DFT results

* amorphous TaHfGeOx (Ta:Hf:Ge = 41:33:26): r2SCAN+rVV10 (remark: a learned potential made the glass) optical dielectric constant 3.78, total static dielectric constant 13.8
* amorphous TiBiOx (Ti:Bi = 69:31): r2SCAN+rVV10 (remark: a learned potential made the glass) optical dielectric constant 5.60, total static dielectric constant 34.4
* amorphous Zr-Si-La-O-N (cation ratio Zr:Si:La = 55:37:8, N/(N+O) = 0.21): r2SCAN+rVV10 (remark: a learned potential made the glass) optical dielectric constant 4.34, total static dielectric constant 18.2
* amorphous HfNbOx (Hf:Nb = 65:35): r2SCAN+rVV10 (remark: a learned potential made the glass) optical dielectric constant 4.74, total static dielectric constant 22.2
* amorphous HfZrBaOx (Hf:Zr:Ba = 40:40:20): r2SCAN+rVV10 (remark: a learned potential made the glass) optical dielectric constant 4.15, total static dielectric constant 19.9
* amorphous Ge47Se31Te22: r2SCAN+rVV10 (remark: a learned potential made the glass) optical dielectric constant 14.4, total static dielectric constant 26.4
* amorphous Si85Al15 oxynitride with 52% N: r2SCAN+rVV10 (remark: a learned potential made the glass) optical dielectric constant 3.32, total static dielectric constant 7.20
* amorphous ZnGeWOx (Zn:Ge:W = 51:30:19): r2SCAN+rVV10 (remark: a learned potential made the glass) optical dielectric constant 3.61, total static dielectric constant 11.5
* amorphous Sb34Te66: r2SCAN+rVV10 (remark: a learned potential made the glass) optical dielectric constant 22.5, total static dielectric constant 66.0